Computed values

GGA-PBEsol predicts that La2HfZrPt2 in Ibam has a unit cell volume of 597.6 Å³ and a number of formula units Z of 4.
r²SCAN+rVV10 gives Be2 Mg1 Se3 in Cc, monoclinic a volume of the unit cell of 474.0 Å³, a number of formula units Z of 4 and a volume per atom of 19.75 Å³.
r²SCAN gives B21 Cs1 Na8 O36 in I4̄, tetragonal a cell volume V (132 atoms) of 1494 Å³.
r²SCAN predicts that CaNi2Al in R-3m has a volume of the unit cell (hexagonal axes, 12 atoms) of 216.9 Å³.